## hilgardite-type Eu2B5O9Cl
DFT-HSE06 results
calculated smallest direct gap: 3.35 eV

## KLaSn2O6 (space group P4/mmm), under uniaxial strain of -2.4% in the [100] direction
DFT-r2SCAN results
c-axis lattice parameter: 8.222 angstrom
density: 6.408 g/cm3
mean nearest-neighbour distance: 2.175 angstrom
minimum first-shell coordination distance d_min of O: 2.001 angstrom
d_max from O to its first coordination shell: 2.099 angstrom
mean lateral strain ε_lat: 0.564 %